Calculated properties

With HSE06 hybrid DFT, we obtain for substitutional magnesium on the copper site (MgCu) in AsCuGa2Se2 in I-4m2, #119 a (0/+1) level relative to the valence band maximum of 0.89 eV and a (0/+1) level's depth below the conduction band minimum of 0.00 eV. With r2SCAN meta-GGA, we obtain for the (01-1) face of GaO5V2 in P-1, #2 (outermost layer Ga, subsurface half a plane of O, O and V, from the bulk band edges) a surface ionization potential of 4.92 eV. Calculations on ThCuPO in P4/nmm with r2SCAN meta-GGA yield a volume-specific absorption cross-section σ_abs/V of a small sphere in H₂O (400–700 nm) of 7.8 μm²/μm³ and a volume-specific absorption cross-section σ_abs/V of a small sphere in H₂O (700–1350 nm) of 1.4 μm²/μm³. Calculations on LaAg2Sn2 in I4/mmm with r2SCAN meta-GGA yield a shortest Ag–Sn distance of 2.77 Å and a shortest La–Sn distance of 3.52 Å. With r²SCAN+U, we obtain for MgNiO8P2Sr in P-1, #2 (600 K) a force from third-order IFCs as % of that from second-order IFCs at classical thermal displacements of 18, a percent of heat-carrying phonon scattering due to four-phonon processes of 18 and a tunnelling contribution as a percentage of thermal conductivity of 37. Calculations on n-type conduction in ordered Sr0.8Ca0.2S in I4/mmm, #139 with r²SCAN + SOC yield an absolute Seebeck coefficient S(T = 900 K) at doping level N = 1e+18 cm⁻³ of -634 μV K⁻¹, an absolute Seebeck coefficient S(T = 900 K) at doping level N = 1e+19 cm⁻³ of -436 μV K⁻¹, an absolute Seebeck coefficient S(T = 900 K) at doping level N = 1e+20 cm⁻³ of -242 μV K⁻¹ and an absolute Seebeck coefficient S(T = 900 K) at doping level N = 1e+21 cm⁻³ of -85 μV K⁻¹. Calculations on AsBi2GaTe6 in R-3, #148 with r²SCAN+rVV10 yield an incompressibility of 24 GPa. With r2SCAN meta-GGA, we obtain for the 99Ru Mössbauer spectrum of Mo2Ru5AlB2 in P4/mbm a ⟨δ⟩ relative to Ru metal of -0.17 mm/s. With TASK, we obtain for LuCu4In in F-43m an electronic DOS in a window of about ±0.2 eV centered on the Fermi energy of 0.085 states/eV per atom. Calculations on a Ni3Sn4/BAs(001) Schottky junction with r²SCAN with HSE06 band edges (remark: this method failed its lab check) yield a ΦBn of 1.37 eV. With r2SCAN meta-GGA, we obtain for Bi7Zr10 in P-31m, #162 a ρλ along the worst axis of 35.1 ×10⁻¹⁶ Ω m². With r2SCAN meta-GGA, we obtain for PoY in P63/mmc, #194 a lowest optical-branch frequency at the BZ center (negative for an imaginary mode) of 76.50 cm-1. Calculations on Ba4UN4 in C2/m with Meep, on r²SCAN yield a wire-grid polarisation extinction ratio for 193 nm light of 21.5 dB and a WGP transmittance at 193 nm of 29 %. With r2SCAN meta-GGA, we obtain for MgPd6V in P4/mmm, #123 (remark: metallic, and in good metals electrons carry most of the heat) a B/G ratio of 2.57, a compressional wave velocity of 4.94 km s⁻¹, a transverse wave speed cT of 2.50 km s⁻¹, an average sound speed v_avg of 2.80 km s⁻¹, a Debye temperature of 340 K and a minimum lattice thermal conductivity of 0.92 W/(m K). With G0W0 from r²SCAN, we obtain for ferroelectric LiTaO3 in R3c (on the r2SCAN structure) a computed minimum direct band gap of 5.92 eV. Experiment gives it a smallest direct gap of 4.9 eV (298 K). With r2SCAN meta-GGA, we obtain for AuBaGaMg2 in I4mm, #107 an unscreened plasma energy of the conduction electrons of 4.04 eV, a smallest eigenvalue of the unscreened plasma frequency tensor of 3.57 eV, a lowest volume plasmon energy Ep of 8.65 eV, a −ε′/ε″ (633 nm) of 0.55, a solar-weighted absorptance of an optically thick sample of 37 % and a visible transmittance T_vis at a film thickness of 10 nm of 27 %. With r2SCAN meta-GGA, we obtain for Y2Rh3IrSi4 in P-4m2 an yttrium 4d occupation number per atom of 2.1, an yttrium 4d band centre (filled states only, Fermi level at zero) of -3.01 eV, a rhodium 4d occupation number per atom of 8.4, a rhodium 4d band centre (filled states only, Fermi level at zero) of -3.51 eV, an iridium 5d occupation number per atom of 8.1 and an iridium 5d band centre (filled states only, Fermi level at zero) of -3.79 eV. Calculations on stannite-type Cu2HgSnTe4 (+2.25% equibiaxial strain in (001), other strain components zero) with r2SCAN meta-GGA yield a mean nearest-neighbour distance of 2.685 Å, a min. Sn–1NN distance of 2.842 Å and a longest Sn–neighbour distance in the first coordination sphere of 2.842 Å. Calculations on amorphous C74H26 at 2.630 g/cm³ with r²SCAN+rVV10 (remark: a learned potential made the glass; the glass is under strong stress) yield a harmonic vibrational heat capacity per unit mass at 100 K of 0.0849 kJ/(kg K), a harmonic vibrational heat capacity per unit mass at 150 K of 0.214 kJ/(kg K), a harmonic vibrational heat capacity per unit mass at 200 K of 0.376 kJ/(kg K), a harmonic vibrational heat capacity per unit mass at 250 K of 0.557 kJ/(kg K), a harmonic vibrational heat capacity per unit mass at 300 K of 0.744 kJ/(kg K) and a harmonic vibrational heat capacity per unit mass at 400 K of 1.10 kJ/(kg K). Calculations on Fm-3m Xe(100) on P3221 CaIr2P2(10-10) with r²SCAN+rVV10 yield an interface separation energy of 0.236 J/m^2, a shortest nearest-neighbour distance across the interface of 2.95 Å and an interfacial dipole of -0.662 eV. With r²SCAN shifted to the HSE06 gap, we obtain for SrBiO3 in C2/c a refractive index (589 nm, nearly ⊥ bc plane) of 4.08, a refractive index at 589 nm at 3° to the c axis of 4.64 and a refractive index for 589 nm light polarised parallel to the b-axis of 4.46. Calculations on BiHg2I2 in P-1, #2 with r²SCAN+rVV10 yield an average volume per atom of 36.0 Å3/atom. With r²SCAN+rVV10 with HSE06 band edges, we obtain for a Nb(100) contact to monolayer MoTe2 (remark: the sheet didn't stay whole; this method failed a lab check: a barrier's change between two contacts, against spectra) a ΦBn of 0.644 eV and a ΦBp of 0.732 eV. With r²SCAN+rVV10, we obtain for Fm-3m KH(100) on I-42d CuGaSe2(110), fit 2 an interface separation energy of 0.590 J/m^2, a shortest nearest-neighbour distance across the interface of 1.57 Å and an interfacial dipole of -1.19 eV. With r2SCAN meta-GGA, we obtain for LiHgInF6 in P42nm a ΔE_hull of 40 meV atom⁻¹, a cohesive energy (E_coh) of 3.55 eV per atom, a theoretical density of 5.88 g cm⁻³ and a heat of formation with spin-orbit effects included of -2.458 eV per atom. With r²SCAN+rVV10 and r²SCAN, we obtain for Sb2Te5 in C2/m a wavenumber of the most intense infrared band of 78 cm-1, an IIR of the strongest band of 947 km/mol, a total infrared intensity of 2240 km/mol and a highest polar LO phonon frequency of 185 cm-1. Calculations on IrPd2Ta in Amm2, #38 with r2SCAN meta-GGA yield an elastic stiffness C11 of 454 GPa, an elastic stiffness C12 of 178 GPa, an elastic stiffness C13 of 181 GPa, an elastic stiffness C22 of 432 GPa, an elastic stiffness C23 of 178 GPa and an elastic stiffness C33 of 426 GPa. Calculations on AcKO3Pd in C2/m, #12 with r2SCAN meta-GGA yield a K-site Vzz of -0.98 ×10²¹ V/m², a quadrupole asymmetry parameter for potassium of 0.89, a magnitude of e²qQ/h at the K site of 1.44 MHz, a highest K NQR frequency of 0.807 MHz, an Ac-site Vzz of 11.4 ×10²¹ V/m² and a quadrupole asymmetry parameter for actinium of 0.67. Calculations on KTl2TmCl6 in R-3 with r²SCAN+rVV10 yield an in-plane (ab) hole effective mass of 3.2 m_e and a hole effective mass along the c axis of 6.1 m_e. With r2SCAN meta-GGA, we obtain for stannite-type Cu2FeGeS4 a paramagnetic Curie temperature θp of -80 K. With r²SCAN+rVV10 with HSE06 band edges, we obtain for orthorhombic LaRh(111) on cubic InAs(110) (remark: this method failed a lab check: a barrier's change between two metals on one substrate) a ΦBn of -0.49 eV and a ΦBp of 0.78 eV. With r²SCAN+rVV10, we obtain for SSbSc2 in Pnma, #62 an average volume per atom of 21.9 Å3/atom.